Computed values

Calculations on LiSbTe2 (space group R-3m) (temperature: 300, carriers: holes, doping: 19) with AMSET in r²SCAN with spin-orbit coupling yield a Seebeck coefficient with 10¹⁹ holes per cm³ at 300 K by AMSET of 314 μV/K.

Calculations on Dy2 O2 Te1 (space group I4/mmm, no. 139) with AMSET in r²SCAN with spin-orbit coupling yield a Seebeck coefficient with 10¹⁹ holes per cm³ at 300 K by AMSET of 393 μV/K.

Calculations on 2H-LiNbS2 (temperature: 300, bands: hse06, carriers: holes, doping: 19) with AMSET without the carriers' screening of phonons (r²SCAN's bands fitted to HSE06's, with spin-orbit coupling) yield a Seebeck coefficient with 10¹⁹ holes per cm³ at 300 K by AMSET of 202 μV/K.